First-principles data

| compound | symmetry | functional | result |
|---|---|---|---|
| tetragonal intermetallic AgNi₃Al₄ | P4/mmm | HSE | volume of the conventional unit cell (8 atoms) 102.6 Å³ |
| orthorhombic intermetallic Cr₃Co₅ | Cmmm | r²SCAN | volume of the conventional unit cell (Z = 2) 185.9 Å³ |
| tetragonal lithium silver oxide (Li₂Ag₂O₃) | I-4m2 | r²SCAN | volume of the conventional unit cell (14 atoms) 164.9 Å³; volume per atom 11.78 Å³ |
| orthorhombic Ge₃Sn₂SeTe₄ | Imm2 | LDA | volume of the conventional unit cell 537.0 Å³; number of formula units Z 2 |
| tetragonal intermetallic VNi₅Ga₄ | P4/mmm | r²SCAN | volume of the conventional unit cell (Z = 1) 119.7 Å³ |
| LiAgCuTe2 | C2/m | GGA-PBEsol | volume of the conventional unit cell (Z = 2) 254.5 Å³ |
| LaMgPd2Al | P4/nmm | r²SCAN | volume of the conventional unit cell (Z = 2) 207.6 Å³; volume per atom 20.76 Å³ |
| orthorhombic hafnium zirconium niobium nitride (HfZrNbN₃) | Imm2 | PET-OMat-S (machine-learned potential) | volume of the conventional unit cell (12 atoms) 139.4 Å³ |
| RuPtNiAl3 | P4mm | SevenNet-0 (machine-learned potential) | volume of the conventional unit cell 81.01 Å³; number of atoms in the cell 6 |
| rhombohedral intermetallic BaNiCu₂ | R3m | SevenNet-0 (machine-learned potential) | volume of the conventional unit cell (hexagonal axes, 12 atoms) 256.4 Å³; volume per atom 21.36 Å³ |
| tetragonal barium gold tin antimonide (BaAu₂SnSb) | I-4m2 | r2SCAN+D3(BJ)-ATM | volume of the conventional unit cell 265.0 Å³; number of atoms in the cell 10; volume per atom 26.50 Å³ |
| C15 Al₂Lu | - | GGA-PBE | volume of the conventional unit cell (24 atoms) 467.0 Å³; volume per atom 19.46 Å³ |
| rhombohedral SbGaSe₂Te | R3m | PET-OMAD-S+D3(BJ) (machine-learned potential) | volume of the conventional unit cell (hexagonal axes, Z = 3) 358.0 Å³ |
| rhombohedral hafnium indium carbide (Hf₂InC) | R3m | r2SCAN+SOC | volume of the conventional unit cell (hexagonal axes, Z = 3) 210.8 Å³ |
| 1T-SnSe₂ | P-3m1 | PBEsol+D3(BJ) | volume of the conventional unit cell (Z = 1) 73.34 Å³ |
| tetragonal intermetallic SrTiPt₂Al | I-4m2 | r²SCAN | volume of the conventional unit cell 202.3 Å³; number of atoms in the cell 10; volume per atom 20.23 Å³ |
| monoclinic ordered Ga₀.₇₅In₀.₂₅P | Cm | GFN1-xTB (tight binding) | volume of the conventional unit cell 370.5 Å³; number of atoms in the cell 16; volume per atom 23.16 Å³ |
| Fe2P-type Pd₂Ge | - | GGA-PBEsol | volume of the conventional unit cell (9 atoms) 132.3 Å³ |
| B2 RhTi | Pm-3m | revPBE | volume of the conventional unit cell 30.54 Å³; number of formula units Z 1 |
| monoclinic hafnium selenide (HfSe₃) | P2₁/m | r2SCAN+D4 | volume of the conventional unit cell (8 atoms) 191.4 Å³; volume per atom 23.92 Å³ |
| V6O | P-31m | r²SCAN | volume of the conventional unit cell (Z = 1) 86.54 Å³ |
| monoclinic intermetallic Sr₂Pt₂Al₃ | C2/m | GGA-PBEsol | volume of the conventional unit cell (14 atoms) 303.9 Å³ |
| orthorhombic manganese palladium arsenide (MnPdAs) | Pnma | r²SCAN | volume of the conventional unit cell (Z = 4) 192.4 Å³ |
| orthorhombic nickel platinum boride (Ni₂PtB) | Pnma | r²SCAN | volume of the conventional unit cell (16 atoms) 166.4 Å³ |
| Co3CdN | Pm-3m | GGA-PBEsol | volume of the conventional unit cell (Z = 1) 54.15 Å³ |
| orthorhombic AgYBaSSe₂ | Cmcm | HSE | volume of the conventional unit cell 624.2 Å³; number of formula units Z 4 |
| tetragonal nickel indium antimonide (Ni₆InSb) | P4/mmm | r²SCAN | volume of the conventional unit cell (Z = 2) 201.3 Å³ |
| monoclinic ordered MgSiAs₁.₅P₀.₅ | C2 | PET-OMAD-S (machine-learned potential) | volume of the conventional unit cell 362.1 Å³; number of atoms in the cell 16 |
| monoclinic Zr₅O₂N | C2/c | r²SCAN | volume of the conventional unit cell (32 atoms) 481.0 Å³ |
| cubic KAt | Fm-3m | HSE | volume of the conventional unit cell (Z = 4) 393.5 Å³; volume per atom 49.19 Å³ |
| monoclinic AlAgSb₄O₁₂ | P2/m | GGA-PBE | volume of the conventional unit cell 223.0 Å³; number of formula units Z 1 |
| orthorhombic cobalt palladium zirconium silicide (CoPd₃Zr₂Si₄) | C222 | PET-OMat-S (machine-learned potential) | volume of the conventional unit cell 307.8 Å³; number of formula units Z 2; volume per atom 15.39 Å³ |